Calculations on LaTa2Ni9 (R-3m, #166) with DFT (r2SCAN) yield a mean atoms-in-molecules (AIM) charge on La of 1.34 e, a mean atoms-in-molecules (AIM) charge on Ta of 1.16 e and a mean atoms-in-molecules (AIM) charge on Ni of -0.41 e.
Calculations on H in an interstitial position in ordered Mg0.25Hg0.25Cd0.5S (I-42m, #121) with r2SCAN+rVV10 with HSE06 band edges (remark: further charges may be stable) yield a charge-state transition level (+1/−1) referenced to the VBM of 2.14 eV and a charge-state transition level (+1/−1) under the CBM of 0.08 eV.
With r2SCAN+rVV10, we obtain for K7TaAs4 (Pmn2_1, #31) a conduction-band effective mass of 2.40 m₀.
With r2SCAN+rVV10, we obtain for Pnma SrY2O4(001) on P31c Ge3N4(10-10) an ideal work of separation of 1.64 J/m^2, a shortest nearest-neighbor distance across the interface of 1.77 Å and a potential step due to the interface dipole of -1.19 eV.
With MS0, we obtain for In2Te (Cmcm, #63) (remark: doubtful: it includes the strain energy of another functional's geometry) a formation enthalpy of -0.2 eV/atom. Experiment gives In2Te (phase not stated) a formation enthalpy of -19 kcal/mol (298 K).
With DFT-PBEsol, we obtain for YFeGe2 (Cmcm, #63) a formation enthalpy of -0.6 eV/atom.
Calculations on Sb2Ga2S5Se (C2) with PET-OMat-S+D3(BJ) (machine-learned potential) yield a lowest zone-center optical phonon frequency (negative if imaginary) of 32.11 cm-1.
With DFT (r2SCAN), we obtain for TiNbIr2 (P4/mmm, #123) a theoretical E_gap of 0.0 eV.
Calculations on Sr2Zn3AlSn4 (P-4m2, #115) with DFT (r2SCAN) yield a mean atoms-in-molecules (AIM) charge on Sr of 1.42 e, a mean atoms-in-molecules (AIM) charge on Zn of -0.14 e, a mean atoms-in-molecules (AIM) charge on Al of 0.93 e and a mean atoms-in-molecules (AIM) charge on Sn of -0.84 e.
Calculations on ZnPt3O6 (Cmmm, #65) with r2SCAN with spin–orbit coupling (remark: The undoped crystal's own electrons and holes change the coefficient by 10 μV/K or more up to 10¹⁹ per cm³ at 600 K and up to 10²⁰ at 900 K, and the second set's often at heavier doping and lower temperature too. Those values hang on the gap, and on giving electrons and holes the same relaxation time. r2SCAN usually makes a gap too narrow. HSE06 gives these bands a gap of 1.12 eV) yield an intrinsic a-axis thermopower at 300 K of -934 μV/K, an intrinsic a-axis thermopower at 600 K of -582 μV/K, an intrinsic a-axis thermopower at 900 K of -462 μV/K, an undoped thermopower at 300 K with ∇T along b of -933 μV/K, an undoped thermopower at 600 K with ∇T along b of -580 μV/K and an undoped thermopower at 900 K with ∇T along b of -456 μV/K.
Calculations on holes in the valence band of ZnInAlSe4 (I-4, #82) with r2SCAN with spin–orbit coupling yield a (PF/τ)_max (300 K, abs(S) ≥ 100 μV/K) of 14 ×10¹⁰ W/(m K² s).
With hybrid DFT (HSE06), we obtain for a vacant Ga site in Sr2LaGaO5 (Fmmm, #69) (remark: further charges may be stable) a charge-state transition level (+1/−1) referenced to the VBM of 0.83 eV, a charge-state transition level (+1/−1) under the CBM of 4.16 eV, a charge-state transition level (−1/−3) referenced to the VBM of 1.75 eV and a charge-state transition level (−1/−3) under the CBM of 3.24 eV.
With r2SCAN+rVV10 shifted to the HSE06 gap, we obtain for BaMgS2 (Pnma, #62) a refractive index in the long-wavelength limit of 2.10, a high-frequency dielectric constant ε_∞ of 4.41, a real refractive index (589 nm) of 2.17, a double refraction at long wavelengths of 0.026, a birefringence at 589 nm of 0.027 and an Abbe no. of 21.
Calculations on n-type carriers in BaAl2P2 (P2_1/c, #14) with HSE06 with spin–orbit coupling yield a maximum power factor per unit relaxation time (PF/τ) at 300 K of 11 ×10¹⁰ W/(m K² s), a maximum power factor per unit relaxation time (PF/τ) at 600 K of 27 ×10¹⁰ W/(m K² s) and a maximum power factor per unit relaxation time (PF/τ) at 900 K of 39 ×10¹⁰ W/(m K² s).
With DFT (r2SCAN), we obtain for NaP4N7 (C2/c, #15) a conduction-band effective mass of 1.00 m₀.
With DFT (r2SCAN), we obtain for Mg4Pd5Bi (P4/mmm) a Fermi-level density of states of 0.36 per eV per atom.
With DFT (r2SCAN), we obtain for ordered PbHf0.5Zr0.5O3 (P4/mmm, #123) (fixed Pb2HfTiO6 cell) a reciprocal of the direction-averaged inverse hole effective mass of 0.446 m₀.
With TASK, we obtain for TiNi2Si6 (Immm, #71) (under biaxial strain of +2% in the (010) plane) a DOS near E_F (about ±0.2 eV) of 0.408 states/eV per atom.
Calculations on the (1 0 2) ordered GaSb0.75As0.25 surface (I-42m, #121) with the study of adsorption in HSE06 (starting from r2SCAN+rVV10's structures) yield an adsorption energy E_ads of O at the HSE06 level of 0.85 eV, an adsorption energy E_ads of S at the HSE06 level of -0.10 eV and a HSE06 adsorption energy difference ΔE_O* − ΔE_S* of 0.96 eV.
With PBEsol0, we obtain for Li2GaBTe4 (I-4, #82) a theoretical smallest direct gap of 3.142 eV.
Calculations on RbAg2CuBr4 (Pmn21) with r2SCAN+rVV10 yield a mean Bader atomic volume of rubidium of 27.4 Å³, a mean Bader atomic volume of silver of 24.0 Å³, a mean Bader atomic volume of copper of 15.3 Å³ and a mean Bader atomic volume of bromine of 33.3 Å³.
Calculations on sanmartinite (ZnWO4) with B3LYP yield a theoretical E_gap of 4.7 eV.
Calculations on GaIrS3 (P2_1/m, #11) with r2SCAN with spin–orbit coupling yield a spin splitting ΔE_VB of 0.00 meV, a valence-band spin-splitting constant of 0.00 eV Å, a spin splitting Δ_CB of 0.00 meV and a spin-splitting strength α in the conduction band of 0.00 eV Å.
With DFT (r2SCAN), we obtain for the La 3d level in La3Zn22 (I4_1/amd, #141) (reference: fcc lanthanum, in space group 225) an initial-state contribution to the core-level shift of -0.29 eV.